DFT results

At the DFT (r2SCAN) level, DyCoSn (Pnma) shows a bulk modulus of 78 GPa.
At the DFT (r2SCAN) level, Rh₂ZnIn₂ (Immm, No. 71) shows a bulk modulus of 138 GPa.
According to PET-OMat-S (machine-learned potential), MnFeAgAl3 (I4/mmm) has a bulk modulus of 116 GPa.
According to DFT (r2SCAN), Ca4MgGa3 (P4/mmm) has a bulk modulus of 37 GPa.